DFT results

Formula; Symmetry; Case; Method; Remark; Result
Ba2Ir3PtSb4 (barium iridium platinum antimonide); P-4m2; -; r2SCAN; -; "energy above hull 58 meV/atom; cohesive energy 4.78 eV/atom; states at Fermi level 0.51 per eV per atom; unenhanced Sommerfeld coefficient 12.1 mJ/(mol K²); density 10.86 g/cm³; formation energy with spin-orbit coupling -0.628 eV/atom"
ThCu2; P6/mmm; -; r2SCAN; -; "isochoric heat capacity (50 K) 34.2 J/(mol K); isochoric heat capacity (100 K) 58.2 J/(mol K); isochoric heat capacity (200 K) 69.9 J/(mol K); isochoric heat capacity (298 K) 72.6 J/(mol K); isochoric heat capacity (600 K) 74.4 J/(mol K); isochoric heat capacity (1000 K) 74.7 J/(mol K)"
amorphous Al55Hf40Sr5 oxide; -; -; r²SCAN+rVV10; a learned potential made the glass; "vibrational entropy at 300 K 2.04 k_B per atom; zero-point energy 78.9 meV/atom"
SrMgV(PO4)2; P-1; -; r²SCAN+U; -; "isochoric heat capacity (50 K) 31 J/(mol K); isochoric heat capacity (100 K) 88 J/(mol K); isochoric heat capacity (200 K) 169 J/(mol K); isochoric heat capacity (298 K) 217 J/(mol K); isochoric heat capacity (600 K) 283 J/(mol K); isochoric heat capacity (1000 K) 308 J/(mol K)"
Y8Bi3SbTe4; R-3m; -; r²SCAN+rVV10; -; "energy above hull 6 meV/atom; cohesive energy 4.86 eV/atom; states at Fermi level 0.39 per eV per atom; unenhanced Sommerfeld coefficient 14.7 mJ/(mol K²); density 6.85 g/cm³; formation energy with spin-orbit coupling -1.392 eV/atom"
TiMoPt4Ag2; P-4m2; on the lattice of TiMoCo4Ag2; PBEsol+DMFT; -; electronic heat capacity coefficient γ 29.936 mJ/(mol K²)
intermetallic Ti3Cu; Fm-3m; -; PBEsol+DMFT; -; electronic heat capacity coefficient γ 26.016 mJ/(mol K²)
amorphous Hf59Ti24Ta17 oxide; -; -; r²SCAN+rVV10; a learned potential made the glass; "vibrational entropy at 300 K 2.33 k_B per atom; zero-point energy 70.6 meV/atom"
Sr2Pd6Sb (strontium palladium antimonide); C2/m; -; r2SCAN; -; "energy above hull 32 meV/atom; cohesive energy 4.02 eV/atom; states at Fermi level 0.51 per eV per atom; unenhanced Sommerfeld coefficient 10.71 mJ/(mol K²); density 8.57 g/cm³; formation energy with spin-orbit coupling -0.603 eV/atom"
amorphous Hf94Mg6 oxide; -; -; r²SCAN+rVV10; a learned potential made the glass; "vibrational entropy at 300 K 2.43 k_B per atom; zero-point energy 67.7 meV/atom"
intermetallic BaZr2Bi2; I4/mmm; -; r²SCAN+rVV10; -; "energy above hull 105 meV/atom; cohesive energy 4.48 eV/atom; states at Fermi level 0.58 per eV per atom; unenhanced Sommerfeld coefficient 6.80 mJ/(mol K²); density 7.85 g/cm³; formation energy with spin-orbit coupling -0.603 eV/atom"
Co2HfIn; P4/mmm; -; r2SCAN; -; "energy above hull 92 meV/atom; cohesive energy 4.76 eV/atom; states at Fermi level 0.45 per eV per atom; unenhanced Sommerfeld coefficient 4.28 mJ/(mol K²); density 10.89 g/cm³; formation energy with spin-orbit coupling -0.215 eV/atom"
ScVP (scandium vanadium phosphide); P4/nmm; -; r2SCAN; -; "energy above hull 0.0 meV/atom; cohesive energy 5.21 eV/atom; states at Fermi level 0.50 per eV per atom; unenhanced Sommerfeld coefficient 3.54 mJ/(mol K²); density 4.60 g/cm³"
Zr2FeGe (zirconium iron germanide); P21/m; -; r2SCAN; -; "energy above hull 150 meV/atom; cohesive energy 5.47 eV/atom; states at Fermi level 0.53 per eV per atom; unenhanced Sommerfeld coefficient 4.96 mJ/(mol K²); density 7.08 g/cm³"
Pd3PtSe8; R-3m; -; r²SCAN+rVV10; -; "energy above hull 32 meV/atom; cohesive energy 3.74 eV/atom; states at Fermi level 0.17 per eV per atom; unenhanced Sommerfeld coefficient 4.8 mJ/(mol K²); density 7.17 g/cm³; formation energy with spin-orbit coupling -0.319 eV/atom"
intermetallic W2Co; I4/mcm; -; PBEsol+DMFT; -; electronic heat capacity coefficient γ 7.215 mJ/(mol K²)